Simulation summary

Hf-Rh-Cd compound Hf3Rh4Cd2 (I4/mmm) | r2SCAN+rVV10 | cell volume (Z = 2) 310.1 Å³
lithium vanadium oxide Li5VO5 (C2/m) | DFT (r2SCAN) | unit cell volume 191.6 Å³ | number of atoms in the cell 22
Sr3IrO5 (Pnnm) | DFT (r2SCAN) | cell volume (Z = 8) 1052 Å³
calcium monophosphide (P-62m) | r2SCAN+rVV10 | cell volume (12 atoms) 286.1 Å³
SnNiTh2N2As2 (P-4m2) | MACE-MPA-0 (machine-learned potential) | unit cell volume (Z = 1) 154.2 Å³
Zn-Cu-Ag compound Zn4CuAg3 (R-3m) | DFT (PBEsol) | cell volume V (hexagonal axes) 351.6 Å³ | number of atoms in the cell 24
Ca-La-Au-Pb compound CaLaAu2Pb2 (P-3m1) | DFT (r2SCAN) | volume of the conventional unit cell 157.4 Å³ | number of formula units Z 1
Zr-Au-Al compound ZrAu2Al (Fm-3m) | MS-PBEl | volume of the unit cell (16 atoms) 286.7 Å³
Y2Mn2O7 (Fd-3m) | SevenNet-0 (machine-learned potential) | unit cell volume (88 atoms) 1016 Å³
NbW2MoS5Te3 (Pm) | DFT-LDA | unit cell volume 240.9 Å³ | number of formula units Z 1
ZnMgFeH6 (F-43m) | DFT (PBE) | volume of the conventional unit cell (36 atoms) 253.5 Å³
calcium gold germanide CaAu2Ge2 (Fmmm) | DFT (PBEsol) | unit cell volume 404.5 Å³ | number of formula units Z 4